First-principles data

Formula	Symmetry	System	Method	Remark	Result
Ca2Cu2Al3	C2/m	(20-1) surface, ending in half a plane of Ca over Al	r²SCAN	-	work function 2.35 eV
In3S4	No. 227	-0.5% uniaxial strain parallel to [001]	r²SCAN	-	mass density 4.654 g/cm3; nearest-neighbor distance averaged over all atoms 2.586 Å; distance from indium to the closest atom in its first coordination shell 2.553 Å; d_max from In to its first coordination shell 2.676 Å; mean lateral strain ε_lat 0.209 %
Hf2Ti3Sb2	C2/m	-	r²SCAN	-	shear elastic modulus 58.3 GPa; Young modulus 148 GPa; Poisson's ratio (μ) 0.27; mass density 8.70 g/cm3; bulk modulus 107 GPa; universal anisotropic index 0.91
RbO8	C2/m	(100) surface, 10.5 Å film	GGA-PBEsol	-	electronic density of states near the Fermi level (within about 0.2 eV) 0.411 states/eV per atom
InGaZnO4 glass	-	In-site Re	HSE	this method missed its lab check; a learned potential made the glass	1σ site-to-site variation in the vertical trap level above EV, charge state change +2 to +3 0.31 eV; 1σ site-to-site variation in the vertical trap level above EV, charge state change +1 to +2 0.26 eV
BeTe(110) (F-43m)/MgSiAs2(110) (I-42d) interface	-	-	r²SCAN+rVV10 with dielectric-dependent hybrid r²SCAN band edges	this method missed its lab check	valence band offset Ev(film) − Ev(substrate) 0.19 eV; conduction band offset Ec(film) − Ec(substrate) 0.94 eV
MgAgIn	No. 107	-	r²SCAN	-	reflectance dip wavelength 670 nm; reflectance R(λ_dip) 69 %
yttrium iodide	No. 148	temp. 300 K	r²SCAN+rVV10	-	median speed of the phonons responsible for heat conduction along the easiest heat-flow direction 0.89 km s⁻¹; median lifetime of heat-carrying phonons along the direction of highest thermal conductivity 11 ps
Ti2MoPt	P4/mmm	-	r²SCAN	-	mean atomic volume 15.6 Å³/atom
SrMg3Au	No. 11	-	r²SCAN	-	formation enthalpy -0.35 eV per atom
interface between crystalline V3ZrC4 and a-ZrO2	-	-	r²SCAN	a learned potential made the glass; this method failed its lab check	effective gate work function φm,eff 4.394 eV
Ni2B(101) (I4/mcm) on a CuAl2(101) (I4/mcm) substrate	-	-	r²SCAN+rVV10	-	ideal work of separation (W_sep) 3.90 J m-2; shortest nearest-neighbor distance across the interface 2.13 Å; contact potential across the interface 0.34 eV
Nb4WMo5	No. 123	-	DFT-LDA	-	electronic density of states near the Fermi level (within about 0.2 eV) 0.597 states/eV per atom
Cs4Zr3Se14	C2/c	-	r²SCAN+rVV10	-	electron density-of-states effective mass 5.4 m0; effective density of states for electrons at T = 300 K 3.1e+20 cm^-3; E_CB2 − E_CB1 0.08 eV; effective mass of a hole (m*h) 1.6 m0; hole DOS effective mass 1.9 m0; effective DOS Nv (T = 300 K) 6.7e+19 cm^-3
RhAl8	No. 139	(100) slab, slab thickness = 8.4 Å	HSE	-	electronic density of states near the Fermi level (within about 0.2 eV) 0.317 states/eV per atom
TlYS2	No. 166	carriers: electrons	PBEsol, with HSE06's band energies	-	μe (best axis, full e–ph matrix elements) 16 cm2/V·s; μn in the basal plane of a hexagonal, trigonal or tetragonal structure 12 cm2/V·s; electron mobility along the c axis of a tetragonal, trigonal or hexagonal crystal 16 cm2/V·s; electron weighted mobility μw (mobility × DOS mass^(3/2)) 40 cm2/V·s; momentum relaxation time τm of electrons 7 fs; abs(S) at ne = 10¹⁸ cm⁻³ (same model) 550 μV/K
LaCr4Al8	No. 139	-	r²SCAN	-	vibrational Helmholtz energy A_vib at 50 K 42 meV/atom; vibrational Helmholtz energy A_vib at 100 K 40 meV/atom; vibrational Helmholtz energy A_vib at 200 K 28 meV/atom; vibrational Helmholtz energy A_vib at 298 K 7 meV/atom; vibrational Helmholtz energy A_vib at 600 K -102 meV/atom; vibrational Helmholtz energy A_vib at 1000 K -304 meV/atom
Ta6Co16Si7	No. 225	-	r²SCAN	-	vibrational Helmholtz energy A_vib at 50 K 46 meV/atom; vibrational Helmholtz energy A_vib at 100 K 44 meV/atom; vibrational Helmholtz energy A_vib at 200 K 32 meV/atom; vibrational Helmholtz energy A_vib at 298 K 10 meV/atom; vibrational Helmholtz energy A_vib at 600 K -96 meV/atom; vibrational Helmholtz energy A_vib at 1000 K -295 meV/atom
La2CuZn3Al4	No. 115	-	r²SCAN	-	CIE L* 79; CIELAB a* 0.00; b* coordinate in CIELAB colour space 0.00; C* value in CIELAB color space 0.00
Cd3S2Te	No. 186	-	SevenNet-0 (machine-learned potential)	-	C44 10.38 GPa; isotropic Poisson ratio (VRH) 0.373; polycrystalline longitudinal sound velocity 3.377 km s⁻¹; polycrystalline transverse sound velocity 1.518 km s⁻¹; Debye temperature ΘD from the average sound velocity 165.2 K
MgNb2Si2	P4/mbm	on the lattice of MgMo2Si2	HISS+SOC	-	calculated Eg 0.00 eV
Ca2RhNbO6	No. 14	-	r²SCAN	-	Bader partial charge averaged over Ca sites 1.61 e; Bader partial charge averaged over Rh sites 1.42 e; Bader partial charge averaged over Nb sites 2.80 e; Bader partial charge averaged over O sites -1.24 e
double perovskite barium yttrium tantalate	No. 225	-	r²SCAN with HSE06 band edges	The perfect crystal gains by a distortion that a defect or a carrier set off in another calculation, so it is probably unstable at 0 K, and these numbers are for the undistorted form	p-type doping limit above the VBM 1.11 eV; n-type doping limit (E_CBM − EF) 0.07 eV
BaPtZn	P-6m2	-	GGA-PBEsol	-	lowest optical phonon frequency at Γ (imaginary shown as negative) 70.27 cm^-1; phonon-limited in-plane resistivity ρab at 300 K 15.91 μΩ·cm; phonon-limited resistivity along the c axis at 300 K 32.14 μΩ·cm; electron-phonon mass enhancement parameter λ 0.231; mean free path of electrons at 300 K 13.26 nm
Zr10Al6O	No. 162	-	r²SCAN	-	calculated Eg 0.00 eV
SnPt4S3Se7	P3m1	As substituting for S (site 2 of 3), 1 in 12	r²SCAN+D3(BJ)	-	unit-cell parameter a 3.703 Å; lattice constant c 26.54 Å; ⟨dNN⟩ (dopant site, 3-fold coordination) 2.506 Å; change in cell volume per atom -0.953 %
C4H6FN3Zn	I-42d	-	r²SCAN+rVV10	-	C–H nearest-neighbor distance 1.09 Å; C–N nearest-neighbor distance 1.32 Å; Zn–F nearest-neighbor distance 1.99 Å
Si–B–O–N glass (39.3 at.% Si, 3.4 at.% B, 4.6 at.% O and 52.7 at.% N)	-	-	r²SCAN with HSE06's shift	a learned potential made the glass	calculated Tauc gap 4.349 eV; n(633 nm) 1.997
Ga4Te3	No. 58	-	r²SCAN+rVV10	-	CBM effective mass 0.26 m0
LaAlO3(10-14) (R-3c) (distorted by relaxation) on an Al(110) (Fm-3m) substrate	-	-	r²SCAN+rVV10	this method missed its lab check	out-of-plane electronic dielectric constant of the film 4.40
NaSrP3O9	No. 2	-	r²SCAN+rVV10	-	incompressibility 58 GPa
Li5Ni2Fe5O12	No. 10	-	r²SCAN+U	-	incompressibility 144 GPa